Formula	Symmetry	Theory	Remark	Result
PbGeSi	C2/m, monoclinic	r2SCAN	-	cell volume 324.5 Å³; number of atoms in the cell 12
InGa2PAs2	I-4m2, tetragonal	PBE	-	volume of the conventional unit cell 300.5 Å³; number of formula units Z 2
ordered Ag2Te0.5Se2.5	I4/m, tetragonal	MACE-MPA-0 (machine-learned potential)	-	volume of the unit cell 449.1 Å³; number of atoms in the cell 20; volume per atom 22.45 Å³
Cd3S2Se	P3m1, trigonal	PBEsol	-	volume of the unit cell (6 atoms) 155.4 Å³
Ca4Cu3Zn	Pmm2, orthorhombic	SevenNet-0 (machine-learned potential)	-	unit cell volume 196.0 Å³; number of atoms in the cell 8
NbW2ReSe8	P3m1, trigonal	PBE+D3(BJ)	-	volume of the unit cell (12 atoms) 240.4 Å³
MgTi4AlC2	P-6m2, hexagonal	MACE-MPA-0 (machine-learned potential)	-	volume of the unit cell 115.4 Å³; number of atoms in the cell 8
PtRhO4	P2/m, monoclinic	r2SCAN	-	cell volume V (Z = 1) 63.42 Å³
PdCu	Pmmn	HSE06	-	conventional cell volume (Z = 2) 54.46 Å³; volume per atom 13.62 Å³
CdI2-type HfTe2	-	r2SCAN+rVV10	-	cell volume 92.58 Å³; number of formula units Z 1
SnPb2S2I2	C2/m, monoclinic	HISS	-	cell volume 484.4 Å³; number of formula units Z 2; volume per atom 34.60 Å³
ordered Al0.25Ga0.75Te0.5Se0.5	P3m1, trigonal	PET-OMat-S+D3(BJ) (machine-learned potential)	-	cell volume V (8 atoms) 217.2 Å³; volume per atom 27.15 Å³
Hf3Fe4Sn	R-3m, rhombohedral	MACE-MPA-0 (machine-learned potential)	-	volume of the unit cell (hexagonal axes, Z = 3) 364.3 Å³
Cu2STe	Cm	MACE-MPA-0 (machine-learned potential)	doubtful	cell volume 170.7 Å³; number of formula units Z 2; volume per atom 21.34 Å³
ZrTeO4	P2_1/c, monoclinic	r2SCAN+rVV10	-	volume of the conventional unit cell 313.4 Å³; number of atoms in the cell 24
BaGa2HfO6	R-3, rhombohedral	rSCAN	-	unit-cell volume (hexagonal axes) 449.3 Å³; number of atoms in the cell 30; volume per atom 14.98 Å³